InCu$_6$Ge (P$\bar{6}$m2)
functional: r²SCAN
Ge 4s electron count per atom (filled states): 1.6
Ge 4s-band center vs. E$_F$ (occupied states): -8.78 eV
Ge 4p electron count per atom (filled states): 3.3
Ge 4p-band center vs. E$_F$ (occupied states): -4.04 eV